Compound; Symmetry; Case; Functional; Conduction-band effective mass [m0]; lab value
AuBiSSe; R3m; at 3 GPa; PBEsol; 0.19; -
I4 In1 La1; Amm2; -; r2SCAN+rVV10; 3.03; -
thortveitite-type magnesium diarsenate; -; -; r2SCAN; 0.43; -
rutile SnO2; P42/mnm; -1% biaxial strain in the (001) plane; PBEsol+SOC; 0.18; unstrained SnO2 (P42/mnm): electron mass 0.3 m_e (density-of-states)
Hg1 S4 Zn3; Cm; -; PBEsol; 0.13; -
Al1 Cd2 In1 S4; I-42m; -; r2SCAN; 0.29; -
Al1 As3 B2; I-4m2; -; LDA; 0.33; -
S1 Te1 Zn2; R3m; under uniaxial strain of -1.5% in the [0001] direction; GLLB-SC; 0.17; -
indium(II) sulfide; -; freestanding sheet, uniaxially strained in-plane by -0.8%, normal to a shortest lattice vector; PBE; 0.24; -
Br2 K1 Li1; P4/mmm; -; PBE; 0.40; -
antifluorite dilithium selenide; -; -; GLLB-SC; 0.39; -
MgZn2O3; I-4m2; +1.5% uniaxial strain along [001]; PBEsol; 0.22; -
Ge1 Mg2 O6 Si1; R3; -; LDA; 0.44; -
Al4 As1 Sb3; R3m; +2% biaxial strain parallel to (0001); PBEsol; 0.09; -
Mg3Zn2O5; R-3m; at 4 GPa; PBE; 0.32; -
Al2 Ga1 N3; I4/mmm; -; rev-vdW-DF2; 0.47; -